Computed values

compound & symmetry & method & bulk modulus [GPa] \\
\hline
Er$_{2}$Co(SO$_{4}$)$_{2}$(TeO$_{3}$)$_{2}$ & P$\bar{1}$ & r2SCAN+U & 52 \\
WMo & Fd-3m & r²SCAN & 298 \\
Ca$_{2}$La$_{2}$Rh$_{3}$ & R$\bar{3}$m & r²SCAN & 60 \\
Sr$_{2}$CaMgCu$_{4}$Sb$_{4}$ & C2/m & PET-OMat-S (machine-learned potential) & 46 \\
K$_{6}$Na$_{6}$BiP$_{3}$ & Cm & PET-MAD-S 1.6 (machine-learned potential) & 18 \\
Ag2AuSb & P4/mmm & r²SCAN & 98 \\
Zr$_{3}$C$_{2}$ & Fddd & r²SCAN & 162 \\
CuPS3 & P42/mnm & r²SCAN & 32 \\
La4As2O4S5 & P1 & r²SCAN & 56 \\
Mn$_{2}$Ga$_{3}$ & P4$_{1}$32 & r²SCAN & 66 \\
TaGeAs & C2/m & r²SCAN & 126 \\
K2CdSiS4 & C2 & HSE & 29 \\
ScIr$_{2}$Si$_{2}$ & I4/mmm & r²SCAN & 201 \\
TiVS2 & Pmma & r²SCAN & 95 \\
SiS2 & Pna21 & r2SCAN+rVV10 & 33 \\
V$_{5}$Si & Cmmm & r²SCAN & 183 \\